DFT results

Ag8Al6F32InMo [P-1] by a learned potential, harmonic, on a structure that the potential relaxed and DFT didn't → upper edge divided by lower edge of the lowest-frequency gap in the phonon spectrum computed with a machine-learning force field (1 without a gap) 1.02, EZP (ML potential) 54.6 meV/atom, harmonic lattice entropy at 298 K from ML force field phonons 1234 J/(mol K)
PdCuGa5 intermetallic [C2/c] by DFT (r2SCAN) → E above hull 122 meV/atom, cohesive energy per atom 3.29 eV atom⁻¹, N(EF) 0.21 per eV per atom, band-structure Sommerfeld coefficient γ_band 3.43 mJ/(mol K²), ρ_calc 7.46 g/cm3
NO5Sc5 [C2/m] by r2SCAN, harmonic, at constant volume → harmonic vibrational heat capacity at 298 K calculated with r2SCAN 213 J/(mol K)
Mg5In4Al [P4/mmm] by DFT (r2SCAN) → E above hull 60 meV/atom, cohesive energy per atom 2.23 eV atom⁻¹, N(EF) 0.38 per eV per atom, band-structure Sommerfeld coefficient γ_band 9.0 mJ/(mol K²), ρ_calc 4.58 g/cm3